According to r2SCAN meta-GGA, Am(IO3)3 (P2_1/c, No. 14) has a compression modulus of 30 GPa.
At the r2SCAN meta-GGA level, ordered Mg0.8Zn0.2Se (R3m, No. 160) shows a compression modulus of 52 GPa.